Simulation summary

Crystal  Space group  System  Theory  Remark  Result
Fm-3m Pt(111) on Pna21 BeSiN2(010), fit 3  -  -  r2SCAN+rVV10 with HSE06 band edges  this method failed a lab check: a barrier's change between two metals on one substrate  n-SBH 3.81 eV; p-SBH 2.70 eV
tetragonal Ag1 La1 O1 Te1  P4/nmm, #129  F substitutional on Te (FTe)  r2SCAN with HSE06 band edges  further charges may be stable  ε(0/+) − Ev 0.83 eV; Ec − ε(0/+) 1.57 eV; ε(-/0) − Ev 0.85 eV; Ec − ε(-/0) 1.55 eV; ε(3-/-) − Ev 1.98 eV; Ec − ε(3-/-) 0.41 eV
orthorhombic Ca1 O9 P2 V2  Pnma, #62  -  r2SCAN+U and HSE06  -  vibrational frequency with the highest IR intensity 1052 1/cm; integrated IR intensity (strongest peak) 1099 km/mol; total IR intensity 12108 km/mol; max. polar LO freq. 1261 1/cm
monoclinic ordered Y₃CTe₁.₅S₀.₅  C2/m, #12  -  r²SCAN  -  second-order elastic constant C11 161 GPa; second-order elastic constant C12 42.0 GPa; second-order elastic constant C13 51.6 GPa; second-order elastic constant C22 161 GPa; second-order elastic constant C23 51.6 GPa; second-order elastic constant C33 160 GPa